Calculated properties

Crystal & Space group & Method & Result \\
\hline
Na5P12Ru19 & No. 189 & DFT (r2SCAN) & unit cell volume 523.1 Å³; number of formula units Z 1 \\
Cu2InNi & No. 216 & PET-OMat-S (machine-learned potential) & unit cell volume (16 atoms) 220.4 Å³; volume per atom 13.77 Å³ \\
Ag2AuF6 & No. 14 & DFT (r2SCAN) & unit cell volume (Z = 2) 270.0 Å³; volume per atom 15.00 Å³ \\
Cl6PtRa & No. 166 & DFT (r2SCAN) & unit cell volume (hexagonal axes, 24 atoms) 641.8 Å³ \\